Calculated properties

r2SCAN+U predicts that SrCa$_2$CoF$_8$ (space group #10) has a bulk modulus K of 87 GPa.
r2SCAN+D3(BJ) predicts that W$_2$TiS$_5$Te (space group #8) ((001) in-plane biaxial strain of +1%, no out-of-plane cell relaxation) has a strain energy per atom of 1.644 meV per atom and a mean in-plane normal stress in the tension-positive convention of 1.467 GPa.
r2SCAN gives LaTa$_2$Al$_4$ (space group #139) a stiffness coefficient c$_{11}$ of 206 GPa, a stiffness coefficient c$_{12}$ of 84.3 GPa, a stiffness coefficient c$_{13}$ of 61.4 GPa, a stiffness coefficient c$_{33}$ of 229 GPa, a stiffness coefficient c$_{44}$ of 62.0 GPa and a stiffness coefficient c$_{66}$ of 104 GPa.
r2SCAN+U shifted to the HSE06 gap gives Fr$_2$LiMn$_3$F$_{12}$ (space group #148) a refractive index extrapolated to infinite wavelength of 1.58, a high-frequency dielectric constant of 2.48, a refractive index n (λ = 589 nm) of 1.60, a birefringence Δn at long wavelengths of 0.039, a birefringence Δn at 589 nm of 0.030 and an Abbe number V$_d$ of 29.
HSE06 predicts that BaTaVO6 (space group P3) has a calculated minimum direct band gap of 4.11 eV, a calculated SOC-corrected band gap of 4.06 eV and a calculated direct band gap with SOC of 4.09 eV.
HSE06 predicts that (VO)$_2$(SeO$_3$)$_3$ (space group #14) has a calculated band-gap energy of 3.33 eV.
r2SCAN gives LiMgYAg (space group I-4m2) (3 + 3 superlattice) a crystallographic density D$_x$ of 4.340 g/cm3, an avg. NN distance r$_{NN}$ of 3.018 Å, an a-axis length of 4.991 Å, a unit-cell parameter c of 21.01 Å, a mean nearest-neighbour (NN) distance of magnesium for a coordination number of 8 of 3.063 Å and a mean nearest-neighbour (NN) distance of lithium for a coordination number of 8 of 3.035 Å.
r2SCAN gives Zr$_4$GeSi$_3$ (space group #6) a stiffness coefficient c$_{11}$ of 301 GPa, a stiffness coefficient c$_{12}$ of 74.7 GPa, a stiffness coefficient c$_{13}$ of 77.6 GPa, a stiffness coefficient c$_{22}$ of 244 GPa, a stiffness coefficient c$_{23}$ of 109 GPa and a stiffness coefficient c$_{33}$ of 235 GPa.
r2SCAN+U and HSE06 gives Sr$_4$V$_4$O$_{11}$ (space group #6) a max. longitudinal piezo coefficient e of 1.37 C m⁻², a maximum longitudinal piezoelectric strain coefficient of 6.7 pC/N, a maximum shear piezoelectric response d$_{shear}$ of 9.2 pC/N, an absolute value of the hydrostatic piezoelectric charge coefficient of 3.8 pC/N, a piezoelectric voltage constant g$_{33}$ maximized over crystal orientation of 23.1 mV m/N and a max. thickness-mode k² of 2.6 %.
r2SCAN+U predicts that CoGa$_2$TeO$_6$ (space group #15) has a valence-band separation E$_{v1}$ − E$_{v2}$ within the VBM spin channel of 0.00 eV.
PBEsol+DMFT gives MoVS$_2$Se$_2$ (space group #187) a maximum dynamically screened moment of a d shell in the paramagnetic state of 0.583 μ_B and a max. d-shell μ$_{inst}$ of 1.848 μ_B.
r2SCAN gives a (001)-oriented surface of Mg$_3$MoN$_4$ (space group #31) (top layer 3 N, then Mg$_3$Mo and, on the other side, top layer N, then Mg$_3$Mo) a mean surface energy γ of 1.73 J m-2 and a mean tensile surface stress τ (in-plane average) of -1.3 N/m.
LDA gives Zr$_2$PdIn (space group #123) a calculated band-gap energy of 0.00 eV.
r2SCAN gives hcp Zn a volume-normalized absorption cross section of a small nanosphere in water (400–700 nm) of 4.2 μm²/μm³ and a volume-normalized absorption cross section of a small nanosphere in water (700–1350 nm) of 3.3 μm²/μm³.
r2SCAN gives FeCo$_4$ (space group #12) a L* of 77, a colour parameter a* of 0.00, a b* (CIELAB color) of -3 and a colour coordinate C* (CIELAB) of 3.
r2SCAN+rVV10 shifted to the HSE06 gap predicts that C$_3$H$_{10}$ClN$_3$S (space group #2) has a refractive index extrapolated to infinite wavelength of 1.73, a high-frequency dielectric constant of 2.98, a refractive index n (λ = 589 nm) of 1.76, a birefringence Δn at long wavelengths of 0.287, a birefringence Δn at 589 nm of 0.318 and an Abbe number V$_d$ of 36.
r2SCAN predicts that Zn5SeS4 (space group P3m1) has a frequency of the highest polar LO mode of 340 1/cm.
r2SCAN+SOC gives Ru$_7$Al$_3$ (space group #12) (fixed Ru$_7$Ga$_3$ cell) a DOS near E$_F$ (about ±0.2 eV) of 0.716 states/eV per atom.
r2SCAN predicts that Y$_5$GeP$_4$ (space group #87) has an interband ε$_2$ at 0.5 eV of 18, an interband ε$_2$ at 0.75 eV of 11, an interband ε$_2$ at 1 eV of 15, an interband ε$_2$ at 1.25 eV of 13, an interband ε$_2$ at 1.5 eV of 11 and an interband ε$_2$ at 2 eV of 8.0.
r2SCAN gives Hf5Ge2Si2 (space group Cmce) a L* of 74, a colour parameter a* of 1, a b* (CIELAB color) of 2 and a colour coordinate C* (CIELAB) of 2.
r2SCAN predicts that KNdP$_4$O$_{12}$ (space group #4) has a stiffness coefficient c$_{44}$ of 29.3 GPa, a stiffness coefficient c$_{55}$ of 51.7 GPa, a stiffness coefficient c$_{66}$ of 41.2 GPa, a stiffness coefficient c$_{15}$ of -7.3 GPa, a stiffness coefficient c$_{25}$ of -10.8 GPa and a stiffness coefficient c$_{35}$ of 0.0 GPa.
r2SCAN+rVV10 gives amorphous Hf54Si24Sr11Zr11 oxide (remark: a learned potential made the glass) a harmonic vibrational heat capacity per unit mass at 100 K of 0.144 J/(g K), a harmonic vibrational heat capacity per unit mass at 150 K of 0.213 J/(g K), a harmonic vibrational heat capacity per unit mass at 200 K of 0.268 J/(g K), a harmonic vibrational heat capacity per unit mass at 250 K of 0.309 J/(g K), a harmonic vibrational heat capacity per unit mass at 300 K of 0.341 J/(g K) and a harmonic vibrational heat capacity per unit mass at 400 K of 0.384 J/(g K).
r2SCAN shifted to the HSE06 gap gives Bi$_6$MgO$_4$(AsO$_4$)$_4$ (space group #2) a 589 nm refractive index along an indicatrix axis inclined at 24° to b of 2.08, a refractive index for 589 nm light polarised at an angle of 43° to the a-axis of 2.12 and a n at 589 nm along the indicatrix axis 30° from the crystallographic c axis of 2.13.
MACE-MPA-0 (machine-learned potential) gives Cu$_2$Ni (space group #63) a G$_{Hill}$ of 59.57 GPa, a Hill Young's modulus E$_H$ of 157.8 GPa, a ν$_H$ of 0.325, a longitudinal sound velocity v$_l$ (polycrystalline) of 5.085 km s⁻¹, a transverse elastic wave velocity in the polycrystal of 2.591 km s⁻¹ and a Θ$_D$ (elastic) of 382.0 K.